DFT results

r2SCAN+rVV10 run on C₆H₁₄N₄O₆Zn (P1̄) finished: electron effective mass m* = 3.30 m_e
PBEsol run on beryllium lead sulfide (BePb₃S₄) (I4̄2m) finished: electron effective mass m* = 0.89 m_e
PBEsol run on Al1 B4 N5 (I4̄m2), under biaxial strain of -0.5% in the (100) plane finished: electron effective mass m* = 0.50 m_e
r2SCAN+rVV10 run on K2 La1 Sb1 Te4 (P2/m) finished: electron effective mass m* = 0.28 m_e
r²SCAN run on Na1 Sb1 Te2 (R3m) finished: electron effective mass m* = 0.16 m_e
r²SCAN run on Mg1 O9 P3 (Cc) finished: electron effective mass m* = 16.00 m_e
r²SCAN run on iridium sulfide (Ir₂S₃) (Pbcn) finished: electron effective mass m* = 1.00 m_e
r2SCAN+rVV10 run on Ba2InAsS5 (Cmc21) finished: electron effective mass m* = 0.84 m_e
r2SCAN+U run on Mn1 O4 S1 (C2/c) finished: electron effective mass m* = 0.77 m_e
rSCAN run on yttrium scandium aluminum nitride (YSc₂AlN₄) (Cmmm) (remark: doubtful) finished: electron effective mass m* = 0.30 m_e
r²SCAN run on Ba5 O1 Se4 (Immm) finished: electron effective mass m* = 0.57 m_e
HLE17 run on CsGaTe2 (Ama2), +2.25% shear strain between [100] and [001] finished: electron effective mass m* = 1.16 m_e
mBJ run on AgLiCdSiS4 (I-4) finished: electron effective mass m* = 0.34 m_e
r²SCAN run on barium palladium oxide (BaPdO₂) (Cmcm) finished: electron effective mass m* = 2.10 m_e
r²SCAN run on Ca6HfSe6S2 (I4/mmm) finished: electron effective mass m* = 0.56 m_e
PBEsol run on Br3 F2 Nb1 Rb2 Se1 (Fmm2) finished: electron effective mass m* = 1.64 m_e